ScHfRh2 (P4/mmm)
functional: r2SCAN meta-GGA
plasma frequency: 5.91 eV
rms Fermi velocity: 5.94 ×10⁵ m/s
resistivity times mean free path: 9.01 ×10⁻¹⁶ Ω m²
lowest plasma frequency: 4.53 eV
highest plasma frequency: 6.50 eV
resistivity times mean free path along best axis: 7.66 ×10⁻¹⁶ Ω m²